First-principles data

Ti4Ni3Pd (space group R-3m)
functional: r2SCAN
unit cell volume (hexagonal axes, Z = 3): 336.0 Å³

ScGaMgO4 (space group R3m)
functional: PBEsol
unit cell volume (hexagonal axes, 21 atoms): 236.1 Å³

cubic InPdCa2 (space group Fm-3m)
functional: r2SCAN
unit cell volume (Z = 4): 398.1 Å³

Mg3HgF8 (space group Pmmm)
functional: PBE
unit cell volume: 157.1 Å³
number of atoms in the cell: 12
volume per atom: 13.10 Å³